Calculated properties

Crystal  Symmetry  Theory  Net magnetic moment [μB/formula unit]
VCr5Rh6  Immm  r2SCAN  0.00